Simulation summary

We ran r2SCAN meta-GGA on SrCaMgAs2 (Cmc21, No. 36) (remark: signs depend on the cell's orientation) and found that its second-harmonic generation coefficient d33 is -10.7 pm/V, its second-harmonic generation coefficient d32 is 10.7 pm/V and its second-harmonic generation coefficient d31 is -8.89 pm/V. When Si clathrate VIII is calculated with r2SCAN meta-GGA (remark: signs depend on the cell's orientation), the second-harmonic generation coefficient d14 is -19.1 pm/V. We ran r2SCAN meta-GGA on Ag2HgSiS4 (I-42m, No. 121) (remark: signs depend on the cell's orientation) and found that its second-harmonic generation coefficient d14 is -19.9 pm/V. When beta-SnWO4 is calculated with r2SCAN meta-GGA (remark: signs depend on the cell's orientation), the second-harmonic generation coefficient d14 is 0.19 pm/V. We ran r2SCAN meta-GGA on cristobalite-type BAsO4 (remark: signs depend on the cell's orientation) and found that its second-harmonic generation coefficient d14 is 2.44 pm/V and its second-harmonic generation coefficient d31 is 1.64 pm/V. When AlVO4 (P63mc) is calculated with r2SCAN meta-GGA (remark: signs depend on the cell's orientation), the second-harmonic generation coefficient d33 is -3.09 pm/V and the second-harmonic generation coefficient d31 is 1.75 pm/V. When CdGa4As4S (R3m) is calculated with r2SCAN meta-GGA (remark: signs depend on the cell's orientation), the second-harmonic generation coefficient d33 is 98.0 pm/V, the second-harmonic generation coefficient d22 is -85.3 pm/V and the second-harmonic generation coefficient d31 is -54.6 pm/V. When 3R-MoTe2 is calculated with r2SCAN meta-GGA (remark: signs depend on the cell's orientation), the second-harmonic generation coefficient d33 is -50.3 pm/V, the second-harmonic generation coefficient d22 is 16.9 pm/V and the second-harmonic generation coefficient d31 is -6.44 pm/V. When MgSc2HfO6 (R3, No. 146) is calculated with r2SCAN meta-GGA (remark: signs depend on the cell's orientation), the second-harmonic generation coefficient d33 is -2.95 pm/V, the second-harmonic generation coefficient d11 is 1.56 pm/V, the second-harmonic generation coefficient d22 is 1.40 pm/V and the second-harmonic generation coefficient d31 is 1.28 pm/V. When ZrP2Se6 (R3, No. 146) is calculated with r2SCAN meta-GGA (remark: signs depend on the cell's orientation), the second-harmonic generation coefficient d22 is 5.71 pm/V, the second-harmonic generation coefficient d33 is 1.60 pm/V, the second-harmonic generation coefficient d11 is 1.53 pm/V and the second-harmonic generation coefficient d31 is -1.38 pm/V. When P2Te2O9 (Cc, No. 9) is calculated with r2SCAN meta-GGA (remark: signs depend on the cell's orientation), the second-harmonic generation coefficient d33 is -2.34 pm/V, the second-harmonic generation coefficient d12 is 1.02 pm/V, the second-harmonic generation coefficient d32 is -0.77 pm/V, the second-harmonic generation coefficient d11 is 0.62 pm/V, the second-harmonic generation coefficient d31 is -0.08 pm/V and the second-harmonic generation coefficient d13 is -0.06 pm/V.